First-principles data

Formula & Space group & System & Functional & Result \\
\hline
F6 Mn1 Tc1 & #225 & FM ordering & r²SCAN & largest atomic spin magnetic moment 4.585 μ_B \\
film of YCuS2(100) [Pnma] on SnSe(100) [Pnma], lattice match 2 & - & - & r2SCAN+rVV10 & separation work 0.369 J/m^2; shortest interatomic distance across the interface 2.69 Å; potential step due to the interface dipole 0.512 eV \\
B4 Ni1 Y1 & #139 & - & r²SCAN & product of resistivity and electron mean free path along the least favourable axis 23.8 ×10⁻¹⁶ Ω m² \\
C2 O6 Pu1 Tl1 & #15 & - & r2SCAN+U & volume per atom 14 A^3/atom \\
Fe4Co3 & R-3m & - & r2SCAN + spin-orbit coupling & spin magnetization μ₀M 2.46 T \\
Pd7GeAs2 & I4/mmm & - & r²SCAN & bare intraband plasma frequency ħω_p 3.82 eV; lowest bare plasma energy over all polarisations 3.67 eV; LSPR quality factor −ε′/ε″ (λ = 633 nm) 0.33; α_s (opaque sample) 38 %; visible light transmittance of a 10 nm film 25 %; hyperbolic window width 0.00 eV \\
Mg2(BO3)F & Pnma & - & r²SCAN & effective mass of electrons along the crystallographic b axis 0.38 mₑ; m_e* along c 0.53 mₑ; conduction-band effective mass along a 0.56 mₑ \\
B5 Pd2 Pt12 & #12 & - & r²SCAN & closest Pt–B contact distance 2.04 Å; closest Pd–B contact distance 2.24 Å \\
Ga1 Mg1 Rh4 Sc2 & #166 & - & r²SCAN & ε_2^inter(3 eV) 9.4; ε_2^inter(5 eV) 12 \\
La6 Sn1 Zn5 & #65 & - & r²SCAN & hyperbolic window width 0.00 eV; average interband ε₂ between 800 and 2500 nm 34 \\
Cs2PdF6 & Fm-3m & - & HSE & electronic part of the relative permittivity (ε_el) 2.24; optical index n 1.50; double refraction 0.000; below-gap reflectance 0.039; electronic contribution to the polarizability 12.8 Å³ per formula unit \\
Ge1 K4 Se4 & #218 & H interstitial & r2SCAN+rVV10 with HSE06 band edges & E_ZPL (hole capture, initial charge 0) 2.06 eV; relaxation energy for hole capture in charge state 0 0.96 eV; mean phonon energy of the q → q + 1 hole-capture transition with q = 0 20 meV; S (Huang–Rhys, lower bound) for h⁺ capture at q = 0 47.2; classical barrier for nonradiative hole capture in charge state 0 0.32 eV; photoluminescence peak energy for radiative recombination of a valence-band hole with the defect in charge state 0 1.11 eV \\
As4 In7 Sb3 & #146 & - & SevenNet-l3i5 (machine-learned potential) & formation energy from the elements -0.2 eV/atom \\
Rh1 Si1 Y1 & #129 & - & GGA-PBEsol & frequency of the lowest Γ-point optical mode (negative values denote imaginary frequencies) 129.6 1/cm \\
As1 Pt2 Sb1 Sr1 & #129 & - & r²SCAN & hyperbolic window width 0.00 eV; average interband ε₂ between 800 and 2500 nm 31 \\
Ca4 Cl5 F3 & #6 & - & GGA-PBEsol & ε(0) 14 \\
In1 Rh3 V2 & #123 & - & r²SCAN & closest V–Rh contact distance 2.58 Å; closest Rh–In contact distance 2.85 Å \\
Bi4V2O11 & P-1 & N on O's site, site 1a at 0 0 0, in the growth that favours it most & r2SCAN with HSE06 band edges & formation energy E_f of the defect with charge +3 for a Fermi level at the top of the valence band 0.48 eV; formation energy E_f of the defect with charge +2 for a Fermi level at the top of the valence band 0.72 eV; formation energy E_f of the defect with charge 0 for a Fermi level at the top of the valence band 4.06 eV; formation energy E_f of the defect with charge -1 for a Fermi level at the top of the valence band 4.72 eV \\
Na3Al(BO3)2 & P-3m1 & - & r2SCAN + spin-orbit coupling & valence-band spin splitting 0.00 meV; k-linear spin-splitting coefficient of the valence band 0.00 eV Å; spin-orbit-induced spin splitting in the conduction band 0.00 meV; spin-splitting coefficient α for conduction electrons 0.00 eV Å \\
In1 Se3 Sn1 & #2 & - & HSE06 + spin-orbit coupling & smallest principal value of intrinsic σ/τ at 300 K 30 ×10¹⁸ per Ω m s; smallest principal value of intrinsic σ/τ at 600 K 30 ×10¹⁸ per Ω m s; smallest principal value of intrinsic σ/τ at 900 K 31 ×10¹⁸ per Ω m s \\
ordered Zr0.75Ti0.25Pd3 & #164 & - & HSE & calculated E_gap 0.0 eV \\
Ca11 Sb9 Zn1 & #45 & - & r2SCAN+rVV10 & zinc 3d occupation number per atom 10; E_F-referenced center of mass of the occupied Zn 3d partial DOS -7.02 eV; antimony 5s occupation number per atom 1.8; E_F-referenced center of mass of the occupied Sb 5s partial DOS -8.60 eV; antimony 5p occupation number per atom 4.7; E_F-referenced center of mass of the occupied Sb 5p partial DOS -1.67 eV \\
Ba3 La1 Sr2 Te6 & #12 & - & r2SCAN+rVV10 & formation energy from the elements -2.0 eV/atom \\
B12 Fr2 H12 & #202 & - & r2SCAN shifted to the HSE06 gap & photon energy hν at the 10 per micron onset of direct absorption 7.32 eV; direct contribution to the absorption coefficient at 589 nm 0.00 per μm; η_max of an ideal 0.5 μm thick solar cell (direct transitions only) 0.0 % \\